Simulation summary

- W3NbSi2C6 (P3m1): MACE-MPA-0 (machine-learned potential) unit cell volume 145.7 Å³, number of formula units Z 1, volume per atom 12.14 Å³
- UNiSb2 (P4/nmm): DFT (PBEsol) (remark: not the ground state) unit cell volume 164.6 Å³, number of atoms in the cell 8
- Cu5SnSi (P4/mmm): DFT (r2SCAN) unit cell volume 97.08 Å³, number of atoms in the cell 7
- β-BaZn2As2 (I4/mmm): DFT (r2SCAN) unit cell volume (Z = 2) 230.5 Å³, volume per atom 23.05 Å³
- ZrNbMo2Cr4C4 (I4mm): hybrid DFT (HSE06) unit cell volume (Z = 2) 270.5 Å³
- MoHg7P13 (P-3): DFT (r2SCAN) unit cell volume (Z = 2) 967.7 Å³
- Zr33PdAu11C30 (P31m): DFT (r2SCAN) unit cell volume (75 atoms) 1082 Å³
- GeHfO3 (Pm-3m): DFT (PBEsol) unit cell volume 67.18 Å³, number of formula units Z 1
- RbIr3O6 (C2/m): PET-OMat-S (machine-learned potential) unit cell volume (Z = 2) 342.9 Å³
- NiAg (R-3m): DFT (PBEsol) unit cell volume (hexagonal axes) 163.8 Å³, number of formula units Z 6, volume per atom 13.65 Å³
- alpha-Zr2O(PO4)2 (C2/m): DFT (r2SCAN) unit cell volume (Z = 4) 692.1 Å³
- HfPd6Ge3Si3 (P-6m2): DFT (PBEsol) unit cell volume (Z = 1) 200.6 Å³
- GaAl2N2As (P3m1): DFT (PBEsol) unit cell volume (12 atoms) 166.6 Å³, volume per atom 13.88 Å³
- Cs2Pb2Cl3Br3 (Pmmm): DFT-LDA unit cell volume 360.9 Å³, number of formula units Z 1
- CdZnCl4 (C2/m): MACE-MPA-0+D3(BJ) (machine-learned potential) unit cell volume (24 atoms) 555.1 Å³
- NdFeNi3B (P6/mmm): DFT (r2SCAN) unit cell volume (Z = 2) 156.2 Å³
- Zn4STe3 (R3m): DFT (PBEsol) unit cell volume (hexagonal axes) 616.0 Å³, number of atoms in the cell 24
- PdPtTe2 (C2/m): hybrid DFT (HSE06) unit cell volume 172.4 Å³, number of formula units Z 2
- NaGdSi2O6 (P-1): PBE+U unit cell volume 445.8 Å³, number of formula units Z 3
- AuSbO4 (C2/c): PET-OMAD-S (machine-learned potential) unit cell volume 397.4 Å³, number of formula units Z 4
- ZnBe3Se4 (I-42m): r²SCAN+rVV10 unit cell volume (Z = 2) 292.8 Å³
- ZnAl (Fd-3m): PET-OMat-S (machine-learned potential) unit cell volume (Z = 8) 264.7 Å³
- SrSeO4 (I41/a): hybrid DFT (HSE06) unit cell volume (24 atoms) 337.9 Å³
- Li2Ag(CO3)2 (P-1): DFT (r2SCAN) unit cell volume (Z = 1) 118.6 Å³